Simulation summary

DFT (r2SCAN) run on SrGe2 (#74) finished: unit-cell volume = 615.4 Å³, number of formula units Z = 8
OFR2 run on Ta2VPt (#123) finished: unit-cell volume (4 atoms) = 63.54 Å³
DFT (r2SCAN) run on Mn2ReO6 (P-31m) finished: unit-cell volume = 89.01 Å³, number of formula units Z = 1
PBE+D3(BJ) run on Al2TeSe (#8) finished: unit-cell volume = 663.7 Å³, number of atoms in the cell = 24, volume per atom = 27.66 Å³
DFT (r2SCAN) run on InGaAlBP4 (#82) finished: unit-cell volume (Z = 2) = 304.3 Å³
DFT (r2SCAN) run on La3Cu2Zn2As4 (#164) finished: unit-cell volume = 237.5 Å³, number of atoms in the cell = 11, volume per atom = 21.59 Å³
rev-vdW-DF2 run on BiRuO3 (P4mm) finished: unit-cell volume = 64.22 Å³, number of atoms in the cell = 5, volume per atom = 12.84 Å³
DFT (r2SCAN) run on Ti2Co2NiCuZnIn (P4/nmm) finished: unit-cell volume = 214.1 Å³, number of atoms in the cell = 16, volume per atom = 13.38 Å³
rVV10 run on Pb2SnGeF8 (#99) finished: unit-cell volume = 189.2 Å³, number of formula units Z = 1
DFT-PBEsol run on Mg2Co3Ni3C2 (#47) finished: unit-cell volume = 105.5 Å³, number of atoms in the cell = 10
PET-OMat-S (machine-learned potential) run on HgSe (#59) finished: unit-cell volume (12 atoms) = 405.8 Å³
DFT (r2SCAN) run on TiVZn6 (P4/mmm) finished: unit-cell volume (8 atoms) = 112.3 Å³
SevenNet-0 (machine-learned potential) run on rock-salt SrTe (#225) finished: unit-cell volume = 304.5 Å³, number of atoms in the cell = 8
DFT (r2SCAN) run on Ca2RhH5 (#123) finished: unit-cell volume = 93.76 Å³, number of atoms in the cell = 8, volume per atom = 11.72 Å³
PET-OMat-S (machine-learned potential) run on TiMo (#59) finished: unit-cell volume = 129.9 Å³, number of atoms in the cell = 8
MACE-MPA-0 (machine-learned potential) run on VWO5 (#15) (remark: doubtful: it relaxed to a cell whose proportions differ from the given one's by over 8%) finished: unit-cell volume (Z = 4) = 438.5 Å³
DFT (r2SCAN) run on Al2GeO4 (#40) finished: unit-cell volume = 385.0 Å³, number of formula units Z = 4
PET-OMat-S (machine-learned potential) run on Ta3W6Nb2Mo (#71) finished: unit-cell volume = 405.0 Å³, number of formula units Z = 2
rev-vdW-DF2 run on Pb2SSe (#31) finished: unit-cell volume (8 atoms) = 223.6 Å³
LAK run on Mg2CdPb (#216) finished: unit-cell volume = 415.5 Å³, number of formula units Z = 4, volume per atom = 25.97 Å³
PET-MAD-S 1.6 (machine-learned potential) run on ScPdCu (#107) finished: unit-cell volume (6 atoms) = 94.97 Å³, volume per atom = 15.83 Å³
HSEsol run on LBO (LiB3O5) finished: unit-cell volume (Z = 4) = 314.6 Å³, volume per atom = 8.740 Å³
r2SCAN+rVV10 run on Nb2AsS10 (#18) finished: unit-cell volume (Z = 4) = 1325 Å³
DFT (r2SCAN) run on NaIO3 (R3c) finished: unit-cell volume (hexagonal axes) = 467.7 Å³, number of formula units Z = 6